First-principles data

Compound  Space group  Functional  Result
double perovskite NiO6ReSr2  -  r2SCAN+U  intraband plasma frequency 1.36 eV; vF,rms 1.44 ×10⁵ m/s; ρ0λ product 42.0 ×10⁻¹⁶ Ω m²; ωp,min 1.24 eV; maximum plasma energy ħω_p 1.58 eV; ρλ product along the best axis 29.8 ×10⁻¹⁶ Ω m²
Ga4NiPdSr2  Amm2, orthorhombic  DFT (r2SCAN)  intraband plasma frequency 3.79 eV; vF,rms 5.26 ×10⁵ m/s; ρ0λ product 19.7 ×10⁻¹⁶ Ω m²; ωp,min 3.37 eV; maximum plasma energy ħω_p 4.37 eV; ρλ product along the best axis 15.5 ×10⁻¹⁶ Ω m²
Pt9Sb2Sc  P4/mmm, tetragonal  DFT (r2SCAN)  intraband plasma frequency 2.26 eV; vF,rms 2.77 ×10⁵ m/s; ρ0λ product 30.9 ×10⁻¹⁶ Ω m²; ωp,min 1.77 eV; maximum plasma energy ħω_p 2.47 eV; ρλ product along the best axis 27.6 ×10⁻¹⁶ Ω m²
kappa-Mo4PZr9  -  DFT (r2SCAN)  intraband plasma frequency 1.81 eV; vF,rms 1.96 ×10⁵ m/s; ρ0λ product 32.0 ×10⁻¹⁶ Ω m²; ωp,min 1.50 eV; maximum plasma energy ħω_p 2.30 eV; ρλ product along the best axis 20.9 ×10⁻¹⁶ Ω m²
Mg7Pd4Sr3  C2/m, monoclinic  DFT (r2SCAN)  intraband plasma frequency 4.04 eV; vF,rms 5.77 ×10⁵ m/s; ρ0λ product 18.6 ×10⁻¹⁶ Ω m²; ωp,min 3.59 eV; maximum plasma energy ħω_p 4.48 eV; ρλ product along the best axis 15.7 ×10⁻¹⁶ Ω m²
Ba2Ag4Ga3Ge  P-4m2  DFT (r2SCAN)  intraband plasma frequency 3.87 eV; vF,rms 4.76 ×10⁵ m/s; ρ0λ product 17.6 ×10⁻¹⁶ Ω m²; ωp,min 2.58 eV; maximum plasma energy ħω_p 4.38 eV; ρλ product along the best axis 13.5 ×10⁻¹⁶ Ω m²
CoPdSe4  P2/m, monoclinic  r2SCAN+rVV10  intraband plasma frequency 3.76 eV; vF,rms 6.28 ×10⁵ m/s; ρ0λ product 23.5 ×10⁻¹⁶ Ω m²; ωp,min 2.70 eV; maximum plasma energy ħω_p 4.73 eV; ρλ product along the best axis 15.9 ×10⁻¹⁶ Ω m²
V3Mn2Al2  R-3m  DFT (r2SCAN)  intraband plasma frequency 1.51 eV; vF,rms 2.65 ×10⁵ m/s; ρ0λ product 63.7 ×10⁻¹⁶ Ω m²; ωp,min 1.39 eV; maximum plasma energy ħω_p 1.56 eV; ρλ product along the best axis 63.3 ×10⁻¹⁶ Ω m²
IrLa2Sn2  C2/m, monoclinic  DFT (r2SCAN)  intraband plasma frequency 2.36 eV; vF,rms 3.69 ×10⁵ m/s; ρ0λ product 34.8 ×10⁻¹⁶ Ω m²; ωp,min 1.52 eV; maximum plasma energy ħω_p 3.28 eV; ρλ product along the best axis 19.6 ×10⁻¹⁶ Ω m²
Co5TaTi4  P4/mmm, tetragonal  DFT (r2SCAN)  intraband plasma frequency 3.85 eV; vF,rms 3.55 ×10⁵ m/s; ρ0λ product 13.5 ×10⁻¹⁶ Ω m²; ωp,min 3.27 eV; maximum plasma energy ħω_p 4.11 eV; ρλ product along the best axis 11.8 ×10⁻¹⁶ Ω m²
Sr2Ca6Pt  Fm-3m  DFT (r2SCAN)  intraband plasma frequency 2.90 eV; vF,rms 4.88 ×10⁵ m/s; ρ0λ product 29.8 ×10⁻¹⁶ Ω m²; current spin polarisation P 5 %
Ca2Ir3O8  R-3m, rhombohedral  DFT (r2SCAN)  intraband plasma frequency 1.03 eV; vF,rms 1.61 ×10⁵ m/s; ρ0λ product 82.1 ×10⁻¹⁶ Ω m²; ωp,min 0.32 eV; maximum plasma energy ħω_p 1.24 eV; ρλ product along the best axis 58.2 ×10⁻¹⁶ Ω m²
Fe2MnRu  F-43m, cubic  DFT (r2SCAN)  intraband plasma frequency 3.21 eV; vF,rms 2.62 ×10⁵ m/s; ρ0λ product 14.5 ×10⁻¹⁶ Ω m²
AsGe3LaRh6  P-6m2, hexagonal  DFT (r2SCAN)  intraband plasma frequency 3.25 eV; vF,rms 4.61 ×10⁵ m/s; ρ0λ product 22.3 ×10⁻¹⁶ Ω m²; ωp,min 3.04 eV; maximum plasma energy ħω_p 3.62 eV; ρλ product along the best axis 18.6 ×10⁻¹⁶ Ω m²
Fe4Ge2Si2Zr3  Immm, orthorhombic  DFT (r2SCAN)  intraband plasma frequency 1.84 eV; vF,rms 1.98 ×10⁵ m/s; ρ0λ product 30.4 ×10⁻¹⁶ Ω m²; ωp,min 1.62 eV; maximum plasma energy ħω_p 1.96 eV; ρλ product along the best axis 27.2 ×10⁻¹⁶ Ω m²
Al4Ca3Si6  P-3m1, trigonal  DFT (r2SCAN)  intraband plasma frequency 2.23 eV; vF,rms 5.75 ×10⁵ m/s; ρ0λ product 63.1 ×10⁻¹⁶ Ω m²; ωp,min 0.41 eV; maximum plasma energy ħω_p 2.72 eV; ρλ product along the best axis 43.0 ×10⁻¹⁶ Ω m²
RhZn2  Fddd, orthorhombic  DFT (r2SCAN)  intraband plasma frequency 5.08 eV; vF,rms 5.86 ×10⁵ m/s; ρ0λ product 11.7 ×10⁻¹⁶ Ω m²; ωp,min 3.90 eV; maximum plasma energy ħω_p 5.93 eV; ρλ product along the best axis 8.85 ×10⁻¹⁶ Ω m²
La8As3PSe4  R-3m  r2SCAN+rVV10  intraband plasma frequency 3.89 eV; vF,rms 6.48 ×10⁵ m/s; ρ0λ product 22.2 ×10⁻¹⁶ Ω m²; ωp,min 3.77 eV; maximum plasma energy ħω_p 3.94 eV; ρλ product along the best axis 21.8 ×10⁻¹⁶ Ω m²
BaGa2Mg  P2_1/m, monoclinic  DFT (r2SCAN)  intraband plasma frequency 2.59 eV; vF,rms 4.40 ×10⁵ m/s; ρ0λ product 33.6 ×10⁻¹⁶ Ω m²; ωp,min 1.34 eV; maximum plasma energy ħω_p 3.27 eV; ρλ product along the best axis 21.1 ×10⁻¹⁶ Ω m²
NbPd2Pt  Pmmn, orthorhombic  DFT (r2SCAN)  intraband plasma frequency 3.59 eV; vF,rms 3.74 ×10⁵ m/s; ρ0λ product 16.1 ×10⁻¹⁶ Ω m²; ωp,min 3.08 eV; maximum plasma energy ħω_p 4.18 eV; ρλ product along the best axis 11.7 ×10⁻¹⁶ Ω m²
CrO5Ta  Pnma, orthorhombic  r2SCAN+U  intraband plasma frequency 0.83 eV; vF,rms 1.62 ×10⁵ m/s; ρ0λ product 125 ×10⁻¹⁶ Ω m²; ωp,min 0.66 eV; maximum plasma energy ħω_p 1.00 eV; ρλ product along the best axis 85.4 ×10⁻¹⁶ Ω m²
MoCrGaC  P63mc  DFT (r2SCAN)  intraband plasma frequency 2.58 eV; vF,rms 3.05 ×10⁵ m/s; ρ0λ product 23.2 ×10⁻¹⁶ Ω m²; ωp,min 1.05 eV; maximum plasma energy ħω_p 3.07 eV; ρλ product along the best axis 16.4 ×10⁻¹⁶ Ω m²
In2Pt9Sn  P4/mmm, tetragonal  DFT (r2SCAN)  intraband plasma frequency 3.40 eV; vF,rms 3.28 ×10⁵ m/s; ρ0λ product 15.2 ×10⁻¹⁶ Ω m²; ωp,min 3.16 eV; maximum plasma energy ħω_p 3.51 eV; ρλ product along the best axis 14.3 ×10⁻¹⁶ Ω m²
Pd4InSn  C2/m  DFT (r2SCAN)  intraband plasma frequency 7.06 eV; vF,rms 9.21 ×10⁵ m/s; ρ0λ product 9.26 ×10⁻¹⁶ Ω m²; ωp,min 6.79 eV; maximum plasma energy ħω_p 7.27 eV; ρλ product along the best axis 8.77 ×10⁻¹⁶ Ω m²
Cr3FeTa4  Pmmm, orthorhombic  DFT (r2SCAN)  intraband plasma frequency 4.74 eV; vF,rms 4.54 ×10⁵ m/s; ρ0λ product 11.1 ×10⁻¹⁶ Ω m²; ωp,min 4.24 eV; maximum plasma energy ħω_p 5.31 eV; ρλ product along the best axis 8.75 ×10⁻¹⁶ Ω m²
Hf2IrTc  Fm-3m, cubic  DFT (r2SCAN)  intraband plasma frequency 3.36 eV; vF,rms 6.85 ×10⁵ m/s; ρ0λ product 31.9 ×10⁻¹⁶ Ω m²
Mg5ScS6  C2/m  DFT (r2SCAN)  intraband plasma frequency 0.47 eV; vF,rms 1.31 ×10⁵ m/s; ρ0λ product 322 ×10⁻¹⁶ Ω m²; ωp,min 0.44 eV; maximum plasma energy ħω_p 0.52 eV; ρλ product along the best axis 265 ×10⁻¹⁶ Ω m²
Al2Ni9Sb  P4/mmm, tetragonal  DFT (r2SCAN)  intraband plasma frequency 1.97 eV; vF,rms 1.92 ×10⁵ m/s; ρ0λ product 29.0 ×10⁻¹⁶ Ω m²; ωp,min 1.26 eV; maximum plasma energy ħω_p 2.24 eV; ρλ product along the best axis 21.8 ×10⁻¹⁶ Ω m²
Ag2Al5Zn4  Pbam, orthorhombic  DFT (r2SCAN)  intraband plasma frequency 6.67 eV; vF,rms 10.1 ×10⁵ m/s; ρ0λ product 12.0 ×10⁻¹⁶ Ω m²; ωp,min 5.13 eV; maximum plasma energy ħω_p 8.12 eV; ρλ product along the best axis 8.54 ×10⁻¹⁶ Ω m²
Ag2Au9Zn  P4/mmm, tetragonal  DFT (r2SCAN)  intraband plasma frequency 7.48 eV; vF,rms 11.5 ×10⁵ m/s; ρ0λ product 10.4 ×10⁻¹⁶ Ω m²; ωp,min 7.36 eV; maximum plasma energy ħω_p 7.54 eV; ρλ product along the best axis 10.2 ×10⁻¹⁶ Ω m²
Nb5S8  C2/m, monoclinic  r2SCAN+rVV10  intraband plasma frequency 1.69 eV; vF,rms 2.79 ×10⁵ m/s; ρ0λ product 51.1 ×10⁻¹⁶ Ω m²; ωp,min 1.16 eV; maximum plasma energy ħω_p 2.22 eV; ρλ product along the best axis 30.4 ×10⁻¹⁶ Ω m²
Ir2Mg2Zn  P4/mbm, tetragonal  DFT (r2SCAN)  intraband plasma frequency 3.75 eV; vF,rms 4.24 ×10⁵ m/s; ρ0λ product 18.7 ×10⁻¹⁶ Ω m²; ωp,min 2.81 eV; maximum plasma energy ħω_p 5.15 eV; ρλ product along the best axis 13.9 ×10⁻¹⁶ Ω m²